Calculated properties

When CrGa2Ru3 (space group P4/mmm, no. 123) is calculated with r2SCAN meta-GGA, the magnetisation is 0.21 T and the spin polarisation at Fermi level is 39 %.